Simulation summary

Formula, Space group, Functional, max. AM spin splitting [eV], Average AM spin splitting [eV], Altermagnetic (AM) stabilisation energy ΔE = min(E_non-AM) − min(EAM) [meV per magnetic atom]
Cr4NbW2O14, P42nm, r2SCAN+U, 0.50, 0.078, 3.7
CuNiO2, No. 141, r2SCAN+U, 0.29, 0.060, 0.7
BiOsO4, No. 15, r²SCAN, 0.37, 0.095, 20.1